Simulation summary

| Formula | Space group | Functional | Remark | Result |
|---|---|---|---|---|
| In4Ga3As6Sb | R3m | HSE06 | doubtful: it includes the strain energy of another functional's geometry | enthalpy of formation -0.35 eV atom⁻¹ |
| Mg2MnSbO6 | P1 | r²SCAN+U | - | Néel point 8.6 K; magnetic transition temperature from mean-field theory (MFT) 16 K; Curie–Weiss temperature -1.6 K |